Simulation summary

When Li on Cd's site in MgCd2ZnTe4 (I-4) (site 2c at 0 0.5 0.25, in the growth that favours it most) is calculated with r2SCAN+rVV10 with HSE06 band edges, the formation energy ΔE_f with the Fermi level at the center of the bandgap is 0.12 eV.

We ran r2SCAN with HSE06 band edges on an Al_{Si} center in HfRu2Si (Fm-3m) (growth conditions giving the lowest defect formation energy) (remark: Its formation energy is below zero at every Fermi level, so either the crystal takes up this defect in bulk, or a competing phase that would limit it isn't listed) and found that its formation energy ΔE_f with the Fermi level at the center of the bandgap is -1.09 eV.

When a N_{O} center in β-vanadium pentoxide (Wyckoff position 2e at (0.44, 0.25, 0.32), chemical potentials fixed by the host's decomposition products) is calculated with r2SCAN+rVV10 with HSE06 band edges (remark: further charges may be stable), the formation energy ΔE_f with the Fermi level at the center of the bandgap is 3.88 eV.

We ran r2SCAN with HSE06 band edges on a Mg_{Sr} center in GeMgSr (Pnma) (growth conditions giving the lowest defect formation energy) and found that its formation energy ΔE_f with the Fermi level at the center of the bandgap is 0.58 eV.

We ran r2SCAN+rVV10 with HSE06 band edges on Sn on In's site in LiMg2InSe4 (Pmn21) (in the growth that favours it most) and found that its formation energy ΔE_f with the Fermi level at the center of the bandgap is 0.27 eV.

When a Vac_{Sb} center in trigonal GST-147 (2d site at (1/3, 2/3, 0.15), at the chemical potential limit minimizing the defect formation energy) is calculated with r2SCAN+rVV10 with HSE06 band edges, the formation energy ΔE_f with the Fermi level at the center of the bandgap is -0.60 eV.

We ran r2SCAN+rVV10 with HSE06 band edges on a Mg_{Cd} center in CdMg2Te3 (Cc) (growth conditions giving the lowest defect formation energy) and found that its formation energy ΔE_f with the Fermi level at the center of the bandgap is 0.00 eV.

We ran r2SCAN with HSE06 band edges on a Cu_{Zr} center in monoclinic zirconia (P2_1/c) (growth conditions giving the lowest defect formation energy) and found that its formation energy ΔE_f with the Fermi level at the center of the bandgap is 1.30 eV.

We ran r2SCAN with HSE06 band edges on a Ca_{Rb} center in scheelite-type rubidium periodate (in equilibrium with the competing phases the host would decompose into) (remark: further charges may be stable) and found that its formation energy ΔE_f with the Fermi level at the center of the bandgap is 0.19 eV.

We ran r2SCAN with HSE06 band edges on a Va_{V} center in scandium vanadate (Cmcm) (growth conditions giving the lowest defect formation energy) (remark: further charges may be stable) and found that its formation energy ΔE_f with the Fermi level at the center of the bandgap is 5.95 eV.

When a H_{i} center in AsBaF7 (P-1) (growth conditions giving the lowest defect formation energy) is calculated with r2SCAN with HSE06 band edges, the formation energy ΔE_f with the Fermi level at the center of the bandgap is 0.02 eV.

When a Vac_{K} center in Bi2CuKS4 (Cmc2_1) (growth conditions giving the lowest defect formation energy) is calculated with r2SCAN with HSE06 band edges (remark: further charges may be stable), the formation energy ΔE_f with the Fermi level at the center of the bandgap is 0.67 eV.

We ran r2SCAN+rVV10 with HSE06 band edges on a Tm_{Sb} center in AsSbSe2Te (R3m) (growth conditions giving the lowest defect formation energy) and found that its formation energy ΔE_f with the Fermi level at the center of the bandgap is 0.15 eV.

We ran r2SCAN with HSE06 band edges on a H_{i} center in BaCuP3Si2 (P2_1/m) (growth conditions giving the lowest defect formation energy) (remark: further charges may be stable) and found that its formation energy ΔE_f with the Fermi level at the center of the bandgap is 1.45 eV.

When a Zr_{Sc} center in In3Sc2Se6Y (C2/m) (growth conditions giving the lowest defect formation energy) is calculated with r2SCAN+rVV10 with HSE06 band edges, the formation energy ΔE_f with the Fermi level at the center of the bandgap is 0.51 eV.

We ran r2SCAN with HSE06 band edges on a Sc_{i} center in N3Sc2Y (P-3m1) (growth conditions giving the lowest defect formation energy) (remark: further charges may be stable) and found that its formation energy ΔE_f with the Fermi level at the center of the bandgap is 3.52 eV.

When a F_{O} center in Na2O7Sb4 (C2/c) (Wyckoff site 8f, x = 0.14, y = 0.14, z = 0.49, optimal growth conditions for forming this defect) is calculated with r2SCAN with HSE06 band edges, the formation energy ΔE_f with the Fermi level at the center of the bandgap is 0.76 eV.

We ran r2SCAN with HSE06 band edges on Be on In's site in bixbyite In2O3 (Ia-3) (site 24d at 0.28 0 0.25, in the growth that favours it most) and found that its formation energy ΔE_f with the Fermi level at the center of the bandgap is 3.40 eV.

When a N_{O} center in brannerite-type zinc metavanadate (Wyckoff position 4i (0.31, 0, 0.43), at the chemical potential limit that most favours the defect) is calculated with r2SCAN with HSE06 band edges (remark: further charges may be stable), the formation energy ΔE_f with the Fermi level at the center of the bandgap is 4.07 eV.

When Se vacancy in MgCdSe2 (R3m) (site 3a at 0 0 0.88, in the growth that favours it most) is calculated with r2SCAN+rVV10 with HSE06 band edges, the formation energy ΔE_f with the Fermi level at the center of the bandgap is 1.59 eV.

We ran r2SCAN with HSE06 band edges on a Cl_{O} center in AuI4KO12 (C2) (Wyckoff 4c, x = 0.12, y = 0.82, z = 0.4, at equilibrium with the competing phases the host would decompose into) and found that its formation energy ΔE_f with the Fermi level at the center of the bandgap is 1.70 eV.

We ran r2SCAN with HSE06 band edges on an O_{i} center in Bi2O6S (C2/c) (growth conditions giving the lowest defect formation energy) and found that its formation energy ΔE_f with the Fermi level at the center of the bandgap is 2.03 eV.

We ran r2SCAN with HSE06 band edges on a Vac_{Cu} center in CuGaMg2S4 (I-42m) (growth conditions giving the lowest defect formation energy) (remark: further charges may be stable) and found that its formation energy ΔE_f with the Fermi level at the center of the bandgap is -0.06 eV.

We ran r2SCAN with HSE06 band edges on an O_{Cl} center in ClErMoO4 (C2/m) (growth conditions giving the lowest defect formation energy) and found that its formation energy ΔE_f with the Fermi level at the center of the bandgap is 2.14 eV.

When a Ni_{Zr} center in MgN2Zr (R-3m) (growth conditions giving the lowest defect formation energy) is calculated with r2SCAN with HSE06 band edges (remark: further charges may be stable), the formation energy ΔE_f with the Fermi level at the center of the bandgap is 3.40 eV.

We ran r2SCAN with HSE06 band edges on a Vac_{O} center in spinel zinc indate (growth conditions giving the lowest defect formation energy) (remark: further charges may be stable) and found that its formation energy ΔE_f with the Fermi level at the center of the bandgap is -0.60 eV.

We ran r2SCAN with HSE06 band edges on a Mg_{Al} center in krieselite (Al2F2GeO4) (growth conditions giving the lowest defect formation energy) (remark: further charges may be stable) and found that its formation energy ΔE_f with the Fermi level at the center of the bandgap is 0.53 eV.

When a Vac_{Zn} center in CdCu4S8Sn2Zn (P-42m) (growth conditions giving the lowest defect formation energy) is calculated with r2SCAN with HSE06 band edges (remark: further charges may be stable), the formation energy ΔE_f with the Fermi level at the center of the bandgap is 1.36 eV.

We ran r2SCAN with HSE06 band edges on K on Ba's site in Ba2GaNbO6 (Fm-3m) (in the growth that favours it most) and found that its formation energy ΔE_f with the Fermi level at the center of the bandgap is 0.01 eV.

We ran r2SCAN+rVV10 with HSE06 band edges on a Te_{Zn} center in ordered ZnTe0.5Se0.5 (I-42d) (growth conditions giving the lowest defect formation energy) and found that its formation energy ΔE_f with the Fermi level at the center of the bandgap is 2.17 eV.

When an O_{i} center in In4O12Sn3 (P1) (growth conditions giving the lowest defect formation energy) is calculated with r2SCAN with HSE06 band edges, the formation energy ΔE_f with the Fermi level at the center of the bandgap is 2.96 eV.

We ran r2SCAN with HSE06 band edges on a Cl_{O} center in molybdenum trioxide (Pna2_1) (4a site at x = 0.2, y = 0.29, z = 0.46, growth conditions giving the lowest defect formation energy) (remark: further charges may be stable) and found that its formation energy ΔE_f with the Fermi level at the center of the bandgap is 0.73 eV.